## Sc4GeS2 in Cmcm, no. 63
DFT-r2SCAN results
modulus of rigidity: 52.2 GPa
Young modulus: 132 GPa
Poisson coefficient: 0.27
density ρ: 3.87 g/cm^3
K: 94.6 GPa
AU: 0.39

## TiVAu intermetallic in P4/nmm, no. 129
DFT-r2SCAN results
modulus of rigidity: 52.2 GPa
Young modulus: 138 GPa
Poisson coefficient: 0.33
density ρ: 10.1 g/cm^3
K: 129 GPa
AU: 0.78

## CaY6O6N2 in Fm-3m, no. 225
DFT-r2SCAN results
modulus of rigidity: 99 GPa
Young modulus: 244 GPa

## Cu4Au3Al4 intermetallic in I4/mmm, no. 139
DFT-r2SCAN results
modulus of rigidity: 39.3 GPa
Young modulus: 108 GPa
Poisson coefficient: 0.38
density ρ: 10.2 g/cm^3
K: 144 GPa
AU: 7.7

## MoB2O6 in Ibam, no. 72
DFT-r2SCAN results
modulus of rigidity: 32.6 GPa
Young modulus: 83.3 GPa
Poisson coefficient: 0.28
density ρ: 3.54 g/cm^3
K: 60.6 GPa
AU: 1.9

## Pt5Au intermetallic in P4/mmm, no. 123
DFT-r2SCAN results
modulus of rigidity: 45.6 GPa
Young modulus: 129 GPa
Poisson coefficient: 0.41
density ρ: 20.7 g/cm^3
K: 242 GPa

## La8Rh3IrAu4 intermetallic in R-3m, no. 166
DFT-r2SCAN results
modulus of rigidity: 24.0 GPa
Young modulus: 63.9 GPa
Poisson coefficient: 0.33
density ρ: 8.97 g/cm^3
K: 63.5 GPa
AU: 0.89

## barium nickel tin oxide Ba3NiSn2O9 in P-3m1, no. 164
r²SCAN+U results
modulus of rigidity: 80.9 GPa
Young modulus: 196 GPa
Poisson coefficient: 0.21
density ρ: 6.98 g/cm^3
K: 112 GPa
AU: 0.06

## cation-ordered wurtzite Zn3WN4
DFT-r2SCAN results
modulus of rigidity: 67 GPa
Young modulus: 176 GPa

## lanthanum ruthenium iridium boride La2Ru2Ir3B4 in Fmmm, no. 69
DFT-r2SCAN results
modulus of rigidity: 101 GPa
Young modulus: 261 GPa
Poisson coefficient: 0.29
density ρ: 11.5 g/cm^3
K: 205 GPa
AU: 0.15

## chromium titanium oxide Cr2TiO5 in Cmcm, no. 63
r²SCAN+U results
modulus of rigidity: 94.0 GPa
Young modulus: 242 GPa
Poisson coefficient: 0.29
density ρ: 4.35 g/cm^3
K: 189 GPa
AU: 0.82

## K2CN2 in C2/m, no. 12
DFT-r2SCAN results
modulus of rigidity: 14.2 GPa
Young modulus: 37.4 GPa
Poisson coefficient: 0.32
density ρ: 2.19 g/cm^3
K: 33.9 GPa
AU: 2.1

## Sc2Ir2Ga3 in C2/m
DFT-r2SCAN results
modulus of rigidity: 56.0 GPa
Young modulus: 147 GPa
Poisson coefficient: 0.32
density ρ: 9.56 g/cm^3
K: 129 GPa
AU: 0.80

## C4H9NO in P21/c, no. 14
r²SCAN+rVV10 results
modulus of rigidity: 6.8 GPa
Young modulus: 17.2 GPa
Poisson coefficient: 0.27
density ρ: 1.22 g/cm^3
K: 11.4 GPa
AU: 2.5

## C14H10ClN3S in P-1
r²SCAN+rVV10 results
modulus of rigidity: 4.3 GPa
Young modulus: 11.1 GPa
Poisson coefficient: 0.29
density ρ: 1.46 g/cm^3
K: 8.2 GPa
AU: 2.4

## Sr2Zn4AlGe3 in P-4m2
DFT-r2SCAN results
modulus of rigidity: 36.4 GPa
Young modulus: 91.9 GPa
Poisson coefficient: 0.26
density ρ: 5.63 g/cm^3
K: 64.6 GPa

## BaLaCu2O6 in Fm-3m
DFT-r2SCAN results
modulus of rigidity: 92 GPa
Young modulus: 234 GPa

## molybdenum chromium boride MoCrB in Pnma, no. 62
DFT-r2SCAN results
modulus of rigidity: 183 GPa
Young modulus: 458 GPa
Poisson coefficient: 0.25
density ρ: 8.25 g/cm^3
K: 312 GPa
AU: 0.15

## Y2Pt6Sn intermetallic in C2/m, no. 12
DFT-r2SCAN results
modulus of rigidity: 48.4 GPa
Young modulus: 132 GPa
Poisson coefficient: 0.36
density ρ: 14.3 g/cm^3
K: 161 GPa
AU: 0.92

## hafnium niobium sulfide HfNb3S2 in Pmma, no. 51
DFT-r2SCAN results
modulus of rigidity: 45.8 GPa
Young modulus: 113 GPa

## lanthanum tungsten nitride La2WN3 in Immm, no. 71
DFT-r2SCAN results
modulus of rigidity: 82.7 GPa
Young modulus: 211 GPa
Poisson coefficient: 0.28
density ρ: 8.77 g/cm^3
K: 147 GPa
AU: 0.61

## tantalum cobalt silicide TaCoSi in Pnma, no. 62
DFT-r2SCAN results
modulus of rigidity: 150 GPa
Young modulus: 376 GPa
Poisson coefficient: 0.25
density ρ: 11.4 g/cm^3
K: 253 GPa
AU: 0.19

## Cr3CoP4 in Pm
DFT-r2SCAN results
modulus of rigidity: 91.5 GPa
Young modulus: 209 GPa
Poisson coefficient: 0.14
density ρ: 5.36 g/cm^3
K: 94.2 GPa
AU: 0.52

## potassium technetium oxide KTc4O8 in C2/m, no. 12
DFT-r2SCAN results
modulus of rigidity: 54 GPa
Young modulus: 143 GPa

## LaMgB5O10 in P21/c, no. 14
DFT-r2SCAN results
modulus of rigidity: 80 GPa
Young modulus: 204 GPa

## V2RhPd6 intermetallic in C2/m, no. 12
DFT-r2SCAN results
modulus of rigidity: 81.3 GPa
Young modulus: 213 GPa
Poisson coefficient: 0.31
density ρ: 10.8 g/cm^3
K: 185 GPa
AU: 0.77

## Ni8OSe15 in P1, no. 1
DFT-r2SCAN results
modulus of rigidity: 46 GPa
Young modulus: 115 GPa

## rubidium zinc phosphide RbZnP in P-6m2, no. 187
r²SCAN+rVV10 results
modulus of rigidity: 29.0 GPa
Young modulus: 70.7 GPa
Poisson coefficient: 0.22
density ρ: 3.93 g/cm^3
K: 39.3 GPa
AU: 1.1

## Sc3Pt2In3 intermetallic in P-62m, no. 189
DFT-r2SCAN results
modulus of rigidity: 46.9 GPa
Young modulus: 122 GPa
Poisson coefficient: 0.30
density ρ: 8.92 g/cm^3
K: 101 GPa
AU: 0.26

## CaZn2In2 in I4/mmm
DFT-r2SCAN results
modulus of rigidity: 28 GPa
Young modulus: 72 GPa

## Na3BS3 in C2/c
DFT-r2SCAN results
modulus of rigidity: 16 GPa
Young modulus: 38 GPa

## MoPd6Au in P4/mmm
DFT-r2SCAN results
modulus of rigidity: 74.5 GPa
Young modulus: 198 GPa
Poisson coefficient: 0.33
density ρ: 12.7 g/cm^3
K: 194 GPa
AU: 0.45